formula & symmetry & method & Fermi-level density of states [per eV per atom] \\
\hline
SnBi₂ intermetallic & C2/m & r²SCAN+rVV10 & 0.50 \\